DFT results

Compound & Space group & System & Method & Remark & Result \\
\hline
AuBa$_{2}$GeRh & P4/nmm & - & DFT-r2SCAN & - & lightness (L*) 71; CIE a* 4; color parameter b* 5; chroma in the CIE L*a*b* colour space 7 \\
CdCu$_{2}$Se$_{2}$SiTe$_{2}$ & Fmm2 & - & DFT-HSE06 & - & theoretical E$_{g}$^dir 1.18 eV \\
Ba$_{2}$BiFeSe$_{5}$ & Pnma & - & r²SCAN+rVV10 & - & E$_{hull}$ 0.0 meV per atom; atomisation energy per atom 4.18 eV/atom; D$_{calc}$ 5.83 g cm⁻³; E$_{form}$ (SOC) -1.327 eV/atom \\
AlBiS$_{4}$Sr & P2$_{1}$/m & - & DFT-HSE06 & - & theoretical E$_{g}$ 2.61 eV \\
ZrO2 & P42/nmc & Ni on Zr's site & DD-RSH-CAM & - & E(-1/-2) - E$_{VBM}$ 2.00 eV; E$_{CBM}$ - E(-1/-2) 4.66 eV \\
Au$_{3}$NbTa & Cmcm & - & DFT-r2SCAN & - & N(E) within ~0.4 eV of E$_{F}$ 0.643 states/eV per atom; largest normal-mode wavenumber at the simulation cell's Brillouin-zone center 194.0 1/cm; mixing enthalpy with respect to I4/mmm Nb$_{2}$Au$_{3}$ and I4/mmm Ta$_{2}$Au$_{3}$ -1.765 meV per atom \\
C$_{18}$H$_{14}$N$_{2}$O$_{4}$Zn & C2/c & - & r²SCAN+rVV10 & - & E$_{hull}$ 190 meV per atom; atomisation energy per atom 5.21 eV/atom; D$_{calc}$ 1.59 g cm⁻³ \\
In$_{3}$Sb$_{2}$ (10$\bar{1}$0) surface & P$\bar{3}$m1 & film thickness 12.7 Å & r²SCAN+SOC & doubtful & N(E) within ~0.2 eV of E$_{F}$ 0.332 states/eV per atom \\